Calculated properties

ZrB12 in Fm-3m
functional: HSEsol
unit cell volume (52 atoms): 396.2 Å³